Within RPBE, ThCr2Si2-type LaCo2P2 (remark: other calculations of this phase find no net moment) is found to have a total spin moment of 0.84 μB/formula unit.
tetragonal Au1 Ba1 Ge2 Si1 in #107 was studied in DFT (r2SCAN), where its total spin moment equals 0.00 μB/formula unit.
Within DFT (r2SCAN), orthorhombic B30 Ba6 Na23 in #47 is found to have a magnetic moment of 0.00 μB per formula unit.
Within DFT (r2SCAN), Mo2Mn3Fe in R-3m (remark: doubtful) is found to have a net moment of 0.48 μB/formula unit.
tetragonal O6 Ru1 Ta2 in #136 was studied in r²SCAN+U, where its net magnetic moment equals 0.00 μB per formula unit.
trigonal B2 Br4 Cd1 Dy3 F1 H8 O2 in #143 was studied in r²SCAN+rVV10 (remark: 4f moments left out), where its magnetic moment per formula unit equals 0.00 μB.
orthorhombic germanium(II) oxide in #62 was studied in r²SCAN+D4, where its net moment equals 0.00 μB/formula unit.
Within r²SCAN+rVV10, CaY2Po4 in C2/m is found to have a net moment per formula unit of 0.00 μB.
trigonal Na1 O25 Sr9 V6 in #143 was studied in r²SCAN+U (remark: the magnetic order is undecided), where its net magnetic moment equals 1.00 μB per formula unit.
orthorhombic gallium sesquisulfide in #20 was studied in DFT (r2SCAN), where its total spin moment equals 0.00 μB per formula unit.
rhombohedral boron phosphide in #160 was studied in hybrid DFT (HSE06), where its net moment per formula unit equals 0.00 μB.
cubic perovskite AgMgF3 was studied in r²SCAN+rVV10, where its magnetic moment equals 0.00 μB/formula unit.
ScSbS3 in Pnma was studied in r²SCAN+rVV10, where its magnetic moment per formula unit equals 0.00 μB.
CuAu-I-type PtMn was studied in DFT (LDA), where its magnetic moment equals 0.00 μB per formula unit.
monoclinic lithium manganese(III) oxide in #5 was studied in DFT (r2SCAN), where its total spin moment per formula unit equals 0.00 μB.
rhombohedral Pb2 S4 Sc1 Tl1 in #166 was studied in r²SCAN+rVV10, where its magnetic moment equals 0.00 μB/formula unit.
Within DFT (r2SCAN), MnCoSn4 in I422 (remark: other calculations of this phase find no net moment) is found to have a total spin moment of 4.31 μB/formula unit.
tetragonal Be1 I4 Zn1 in #82 was studied in r²SCAN+rVV10, where its magnetic moment equals 0.00 μB/formula unit.
Within LDA+U, cubic O4 Ru3 in #227 (remark: other calculations of this phase find no net moment) is found to have a total magnetic moment of 0.60 μB per formula unit.
orthorhombic Be1 Ge1 N2 in #33 was studied in r²SCANh, where its magnetic moment per formula unit equals 0.00 μB.
monoclinic Cd1 Np1 O6 V1 in #15 was studied in DFT (r2SCAN), where its magnetic moment per formula unit equals 0.00 μB.
Within DFT (LDA), cubic Al4 Co3 Sc1 in #229 is found to have a net moment per formula unit of 0.00 μB.
Within DFT (r2SCAN), orthorhombic Co1 Pt1 Y2 in #26 is found to have a magnetic moment of 0.00 μB/formula unit.
Ag2CoSnS4 in I-4 was studied in HSEsol, where its magnetic moment equals 0.00 μB per formula unit.